Simulation summary

rSCAN gives Mo3 Se7 Ta1 Te1 (P3m1, #156) (under 4.5 GPa pressure) a density of states within about 0.4 eV of the Fermi energy of 0.215 states/eV per atom.
DFT-LDA predicts that Al1 As1 S3 Sc3 (Immm, #71) has a density of states within about 0.4 eV of the Fermi energy of 0.412 states/eV per atom and a mixing energy relative to Sc₄AsS₃ and Al₄AsS₃ in the I4/mmm structure of 46.51 meV atom⁻¹.
GGA-PBEsol gives Hg substituting for In (12-fold site) in LaFeIn5 (P4/mmm) (1 in 20) (remark: not the ground state) a density of states within about 0.4 eV of the Fermi energy of 0.695 states/eV per atom, an electron spin polarization in an energy window around EF of -43.24 %, a cell spin magnetic moment of 4.881 Bohr magnetons and a max. atomic spin moment ms of 1.594 Bohr magnetons.
HSE predicts that Cu4 Sc1 Y1 Zr6 (Pmm2, #25) has a density of states within about 0.4 eV of the Fermi energy of 0.723 states/eV per atom.
TM gives Pt4Au (C2/m) a density of states within about 0.4 eV of the Fermi energy of 1.235 states/eV per atom.
DFT-LDA gives Sn substituting for Te in PtTe2 (P-3m1) (2.78% Sn) a density of states within about 0.4 eV of the Fermi energy of 0.396 states/eV per atom.
DFT-LDA predicts that Ag2 Mo5 (I4/mmm, #139) has a density of states within about 0.4 eV of the Fermi energy of 0.832 states/eV per atom.
WC predicts that a Bi_Ti center (site 2 of 5) in Al2 N6 Ti5 V3 (P3m1, #156) (20% Bi-doped) has a density of states within about 0.4 eV of the Fermi energy of 0.430 states/eV per atom.
MS-PBEl gives Nb1 Se2 (P6₃/mmc, #194) a density of states within about 0.4 eV of the Fermi energy of 0.603 states/eV per atom.
GGA-PBEsol predicts that Bi1 Ga1 (P4/nmm, #129) (lattice fixed to that of InBi) has a density of states within about 0.4 eV of the Fermi energy of 0.450 states/eV per atom.
HISS gives Ag6 In3 Nb2 Ta1 (Cmmm, #65) a density of states within about 0.4 eV of the Fermi energy of 0.394 states/eV per atom.
r2SCAN+SOC predicts that a neutral Cu_Ag center (next to 6 Ag, 2 Al and 4 Cu) in Ag2 Al2 Cu1 (Imm2, #44) (supercell size: 35 atoms) has a density of states within about 0.4 eV of the Fermi energy of 0.295 states/eV per atom.
HSE predicts that a F_P center in hexagonal MoP (12.5% F-doped) has a density of states within about 0.4 eV of the Fermi energy of 0.286 states/eV per atom.
HISS gives ordered NbWS₀.₅Te₃.₅ (P3m1, #156) a density of states within about 0.4 eV of the Fermi energy of 0.357 states/eV per atom.
GGA-PBEsol gives Ag3 Cd1 Ti4 Zr4 (I4mm, #107) a density of states within about 0.4 eV of the Fermi energy of 0.918 states/eV per atom.
HSE gives UPt2In (I4/mmm) (+2% biaxial strain in the (001) plane) a density of states within about 0.4 eV of the Fermi energy of 0.522 states/eV per atom and a max. atomic spin moment ms of 1.935 Bohr magnetons.
GGA-PBEsol gives an Ir_Ru center in Al1 Nb1 Ni1 Ru1 (I4̄m2, #119) (1 in every 8 substituted) a density of states within about 0.4 eV of the Fermi energy of 0.690 states/eV per atom.
r2SCAN+SOC predicts that Mg1 Rh4 Se8 (F4̄3m, #216) has a density of states within about 0.4 eV of the Fermi energy of 0.605 states/eV per atom.
HSE gives a neutral V_Pt center (site 2 of 4) in Hf2 Pt9 Ta1 (P4/mmm, #123) (supercell size: 24 atoms) a density of states within about 0.4 eV of the Fermi energy of 0.454 states/eV per atom.
HSE gives In substituting for Mg (site 1 of 3) in Mg5YAg6 (P2/m) (10% In) a density of states within about 0.4 eV of the Fermi energy of 0.288 states/eV per atom.
r²SCAN predicts that CuAuLi8 (I41/a) (-0.5% biaxial strain in the (001) plane) has a density of states within about 0.4 eV of the Fermi energy of 0.341 states/eV per atom.
HISS predicts that C2 Co4 Ru2 Sc1 Zr1 (I4/mmm, #139) has a density of states within about 0.4 eV of the Fermi energy of 0.305 states/eV per atom, an electron spin polarization in an energy window around EF of 13.07 % and a max. atomic spin moment ms of 1.551 Bohr magnetons.
GGA-PBEsol predicts that MnTcF6 (Fm-3m) (spins alternating (111) planes) (remark: doubtful: a missing or small moment may come from starting with too little spin, or none) has a density of states within about 0.4 eV of the Fermi energy of 1.052 states/eV per atom and an E − EFM (FM-initialized reference) of 1193 meV per Mn atom.
DFT-LDA gives Li2 Mg1 S6 Y3 (C2/m, #12) a density of states within about 0.4 eV of the Fermi energy of 0.234 states/eV per atom.
r²SCAN gives B2 ZrRu (Pm3̄m, #221) a density of states within about 0.4 eV of the Fermi energy of 0.319 states/eV per atom and a largest normal-mode wavenumber at the simulation cell's Brillouin-zone center of 226.0 cm^-1.
r2SCAN+D3(BJ)-ATM predicts that C1 N1 Ta4 (C2/m, #12) has a density of states within about 0.4 eV of the Fermi energy of 0.361 states/eV per atom.
r²SCAN predicts that Au3 Nb1 Ta1 (Cmcm, #63) has a density of states within about 0.4 eV of the Fermi energy of 0.643 states/eV per atom, a largest normal-mode wavenumber at the simulation cell's Brillouin-zone center of 194.0 cm^-1 and a mixing energy relative to Nb₂Au₃ and Ta₂Au₃ in the I4/mmm structure of -1.765 meV atom⁻¹.
r²SCAN predicts that Nb2Rh9Zn (P4/mmm) has a density of states within about 0.4 eV of the Fermi energy of 0.794 states/eV per atom.
rVV10 predicts that C₁₀H₈Br₂F₂Sb₂Pd (P1̄, #2) has a density of states within about 0.4 eV of the Fermi energy of 0.163 states/eV per atom.
GGA-PBEsol gives L10 MnPd (P4/mmm) (+3% uniaxial strain along [001]) a density of states within about 0.4 eV of the Fermi energy of 0.612 states/eV per atom, a largest normal-mode wavenumber at the simulation cell's Brillouin-zone center of 213.9 cm^-1, a max. atomic spin moment ms of 3.692 Bohr magnetons, a ΔE vs. the undeformed cell of 5.162 meV atom⁻¹ and a uniaxial stress σ (positive in tension) of 3.874 GPa. Measurements on unstrained MnPd (CuAuI type, P4/mmm) find an ordered moment of 4.4 μB (for Mn, 298 K, neutron diffraction).
r²SCAN predicts that LaHf2Cd3In6 (C2/m) has a density of states within about 0.4 eV of the Fermi energy of 0.357 states/eV per atom.
rVV10 gives B1 C1 Co1 Sc1 (Pmm2, #25) (superlattice period 1 + 1) a density of states within about 0.4 eV of the Fermi energy of 0.559 states/eV per atom.